| crystal | space group | case | functional | result |
|---|---|---|---|---|
| orthorhombic inverse perovskite Ca$_{3}$SiO | Pnma | native silicon interstitial ($\mathrm{Si_{i}}$), defect formation energy minimized over growth conditions | r2SCAN with HSE06 band edges | formation energy with Fermi level at valence band top (charge -2) 2.63 eV |
| chalcopyrite beryllium silicon nitride | - | beryllium-on-silicon antisite (BeSi), defect formation energy minimized over growth conditions | r2SCAN with HSE06 band edges | formation energy with Fermi level at valence band top (charge +1) 3.42 eV; formation energy with Fermi level at valence band top (charge 0) 4.43 eV; formation energy with Fermi level at valence band top (charge -1) 5.55 eV; formation energy with Fermi level at valence band top (charge -2) 7.85 eV |